Calculated properties

* Be3Mn4Ge3O12S in P-43n: r2SCAN+U upper limit of the phonon spectrum 882 cm-1, average phonon wavenumber 425 cm-1, Debye temp. (from avg. phonon frequency) 815 K, largest phonon DOS gap 83 cm-1, zero-point energy 79.0 meV atom⁻¹, specific isochoric heat capacity c_v at T = 298 K 0.580 J/(g K)
* monoclinic perovskite BiMnO₃ in C2/c: r2SCAN+U upper limit of the phonon spectrum 607 cm-1, zone-center wavenumber ν_LO of the highest longitudinal mode 607 cm-1, average phonon wavenumber 299 cm-1, Debye temp. (from avg. phonon frequency) 573 K, largest phonon DOS gap 0 cm-1, zero-point energy 55.6 meV atom⁻¹
* Al3 Zr4 in P6/mmm: r2SCAN meta-GGA upper limit of the phonon spectrum 388 cm-1, average phonon wavenumber 202 cm-1, Debye temp. (from avg. phonon frequency) 387 K, largest phonon DOS gap 0 cm-1, zero-point energy 37.5 meV atom⁻¹, specific isochoric heat capacity c_v at T = 298 K 0.359 J/(g K)
* CuMnTeO6 in P42nm: r2SCAN+U (remark: may be too low, without LO-TO splitting) upper limit of the phonon spectrum 709 cm-1
* Sb4Te3 in R-3m: r2SCAN+rVV10 (remark: may be too low, without LO-TO splitting) upper limit of the phonon spectrum 177 cm-1
* Ni4 P4 Ta5 in I4/m: r2SCAN meta-GGA upper limit of the phonon spectrum 448 cm-1, average phonon wavenumber 230 cm-1, Debye temp. (from avg. phonon frequency) 441 K, largest phonon DOS gap 114 cm-1, zero-point energy 42.7 meV atom⁻¹, specific isochoric heat capacity c_v at T = 298 K 0.228 J/(g K)
* S5 Sm2 Sn1 in Pbam: r2SCAN meta-GGA upper limit of the phonon spectrum 343 cm-1, zone-center wavenumber ν_LO of the highest longitudinal mode 343 cm-1, average phonon wavenumber 192 cm-1, Debye temp. (from avg. phonon frequency) 367 K, largest phonon DOS gap 0 cm-1, zero-point energy 35.6 meV atom⁻¹
* Mn1 O6 Pt1 Sb1 in C2/c: r2SCAN+U (remark: may be too low, without LO-TO splitting) upper limit of the phonon spectrum 665 cm-1
* Dy2 O1 S2 in P2₁/c: r2SCAN meta-GGA upper limit of the phonon spectrum 529 cm-1, average phonon wavenumber 227 cm-1, Debye temp. (from avg. phonon frequency) 436 K, largest phonon DOS gap 69 cm-1, zero-point energy 42.3 meV atom⁻¹, specific isochoric heat capacity c_v at T = 298 K 0.273 J/(g K)
* RuSeS in P213: r2SCAN meta-GGA upper limit of the phonon spectrum 382 cm-1, zone-center wavenumber ν_LO of the highest longitudinal mode 382 cm-1, average phonon wavenumber 253 cm-1, Debye temp. (from avg. phonon frequency) 485 K, largest phonon DOS gap 44 cm-1, zero-point energy 47.0 meV atom⁻¹
* B1 Pr1 S3 in Pna2₁: r2SCAN meta-GGA upper limit of the phonon spectrum 891 cm-1, zone-center wavenumber ν_LO of the highest longitudinal mode 891 cm-1, average phonon wavenumber 297 cm-1, Debye temp. (from avg. phonon frequency) 569 K, largest phonon DOS gap 351 cm-1, zero-point energy 55.2 meV atom⁻¹
* F6 Hg1 K1 Rb2 in P-1: r2SCAN meta-GGA (remark: has imaginary modes; may be too low, without LO-TO splitting) upper limit of the phonon spectrum 479 cm-1
* FeGaRuO6 in P-31c: r2SCAN+U (remark: may be too low, without LO-TO splitting) upper limit of the phonon spectrum 715 cm-1
* Br1 Cs1 F6 in R-3: r2SCAN meta-GGA upper limit of the phonon spectrum 592 cm-1, zone-center wavenumber ν_LO of the highest longitudinal mode 589 cm-1, average phonon wavenumber 218 cm-1, Debye temp. (from avg. phonon frequency) 417 K, largest phonon DOS gap 171 cm-1, zero-point energy 40.5 meV atom⁻¹
* Ba2 Bi2 Ca1 in Cmc2₁: r2SCAN+rVV10 upper limit of the phonon spectrum 203 cm-1, zone-center wavenumber ν_LO of the highest longitudinal mode 203 cm-1, average phonon wavenumber 87 cm-1, Debye temp. (from avg. phonon frequency) 168 K, largest phonon DOS gap 38 cm-1, zero-point energy 16.2 meV atom⁻¹
* Cr1 Cs2 F6 in Fm-3m: r2SCAN+U upper limit of the phonon spectrum 653 cm-1, zone-center wavenumber ν_LO of the highest longitudinal mode 653 cm-1, average phonon wavenumber 239 cm-1, Debye temp. (from avg. phonon frequency) 458 K, largest phonon DOS gap 166 cm-1, zero-point energy 44.4 meV atom⁻¹
* Ba2I3Br in C2/m: r2SCAN+rVV10 upper limit of the phonon spectrum 138 cm-1, zone-center wavenumber ν_LO of the highest longitudinal mode 138 cm-1, average phonon wavenumber 74 cm-1, Debye temp. (from avg. phonon frequency) 142 K, largest phonon DOS gap 0 cm-1, zero-point energy 13.8 meV atom⁻¹
* C₈H₁₀BrNO in P-1: r2SCAN+rVV10 upper limit of the phonon spectrum 3258 cm-1, zone-center wavenumber ν_LO of the highest longitudinal mode 3258 cm-1, average phonon wavenumber 1180 cm-1, Debye temp. (from avg. phonon frequency) 2263 K, largest phonon DOS gap 1202 cm-1, zero-point energy 219.4 meV atom⁻¹
* Be1 Mg1 O4 Zn2 in I-42m: r2SCAN meta-GGA upper limit of the phonon spectrum 805 cm-1, zone-center wavenumber ν_LO of the highest longitudinal mode 805 cm-1, average phonon wavenumber 408 cm-1, Debye temp. (from avg. phonon frequency) 782 K, largest phonon DOS gap 59 cm-1, zero-point energy 75.8 meV atom⁻¹
* Cl6 Ir1 K1 Mg1 in P-31c: r2SCAN+rVV10 upper limit of the phonon spectrum 338 cm-1, zone-center wavenumber ν_LO of the highest longitudinal mode 338 cm-1, average phonon wavenumber 188 cm-1, Debye temp. (from avg. phonon frequency) 361 K, largest phonon DOS gap 32 cm-1, zero-point energy 35.0 meV atom⁻¹
* Ca1 Cd1 Ge1 in P-62m: r2SCAN meta-GGA (remark: may be too low, without LO-TO splitting) upper limit of the phonon spectrum 217 cm-1
* HgInPSe in R3m: r2SCAN+rVV10 (remark: may be too low, without LO-TO splitting) upper limit of the phonon spectrum 344 cm-1
* Ag(C₄H₄N₂)(NO₂) in C2/c: r2SCAN+rVV10 upper limit of the phonon spectrum 3195 cm-1, average phonon wavenumber 935 cm-1, Debye temp. (from avg. phonon frequency) 1794 K, largest phonon DOS gap 1549 cm-1, zero-point energy 174.0 meV atom⁻¹, specific isochoric heat capacity c_v at T = 298 K 0.688 J/(g K)
* Br5 Co1 Cs3 in I4/mcm: r2SCAN+U+rVV10 upper limit of the phonon spectrum 256 cm-1, zone-center wavenumber ν_LO of the highest longitudinal mode 255 cm-1, average phonon wavenumber 85 cm-1, Debye temp. (from avg. phonon frequency) 164 K, largest phonon DOS gap 76 cm-1, zero-point energy 15.9 meV atom⁻¹
* Ti3TaC4 in Cmmm: r2SCAN meta-GGA upper limit of the phonon spectrum 776 cm-1, average phonon wavenumber 429 cm-1, Debye temp. (from avg. phonon frequency) 823 K, largest phonon DOS gap 82 cm-1, zero-point energy 79.8 meV atom⁻¹, specific isochoric heat capacity c_v at T = 298 K 0.373 J/(g K)
* Bi4SnTe7 in P-3m1: r2SCAN+rVV10 upper limit of the phonon spectrum 145 cm-1, average phonon wavenumber 82 cm-1, Debye temp. (from avg. phonon frequency) 157 K, largest phonon DOS gap 0 cm-1, zero-point energy 15.3 meV atom⁻¹, specific isochoric heat capacity c_v at T = 298 K 0.160 J/(g K)
* chalcopyrite CuGaTe₂ in I-42d: r2SCAN+rVV10 upper limit of the phonon spectrum 220 cm-1, zone-center wavenumber ν_LO of the highest longitudinal mode 219 cm-1, average phonon wavenumber 134 cm-1, Debye temp. (from avg. phonon frequency) 257 K, largest phonon DOS gap 15 cm-1, zero-point energy 24.9 meV atom⁻¹; vs expt.: Debye temperature 183 K (chalcopyrite)
* alpha-Ta₅Si₃ in I4/mcm: r2SCAN meta-GGA upper limit of the phonon spectrum 413 cm-1, average phonon wavenumber 215 cm-1, Debye temp. (from avg. phonon frequency) 412 K, largest phonon DOS gap 39 cm-1, zero-point energy 40.0 meV atom⁻¹, specific isochoric heat capacity c_v at T = 298 K 0.181 J/(g K)
* RbHgF5 in C2/m: r2SCAN meta-GGA (remark: may be too low, without LO-TO splitting) upper limit of the phonon spectrum 629 cm-1
* H3 O2 in C2/c: r2SCAN+rVV10 upper limit of the phonon spectrum 3484 cm-1, zone-center wavenumber ν_LO of the highest longitudinal mode 3484 cm-1, average phonon wavenumber 1185 cm-1, Debye temp. (from avg. phonon frequency) 2273 K, largest phonon DOS gap 1226 cm-1, zero-point energy 220.3 meV atom⁻¹
* Mg1 P4 in P2₁/c: r2SCAN meta-GGA upper limit of the phonon spectrum 494 cm-1, average phonon wavenumber 286 cm-1, Debye temp. (from avg. phonon frequency) 548 K, largest phonon DOS gap 33 cm-1, zero-point energy 53.2 meV atom⁻¹, specific isochoric heat capacity c_v at T = 298 K 0.705 J/(g K)
* Cu2 Ge1 Mn1 Se4 in Pmn2₁: r2SCAN meta-GGA (remark: may be too low, without LO-TO splitting) upper limit of the phonon spectrum 278 cm-1